First-principles data

Within r2SCAN, LaFe12B6 [R-3m] is found to have an energy above hull of 78 meV/atom, a cohesive energy of 5.27 eV/atom, a states at Fermi level of 0.61 per eV per atom, an unenhanced Sommerfeld coefficient of 27.4 mJ/(mol K²) and a density of 7.13 g/cm³.

Within PBEsol+DMFT, NbW4S9Te [R3m] is found to have an electronic heat capacity coefficient γ of 7.09 mJ/(mol K²).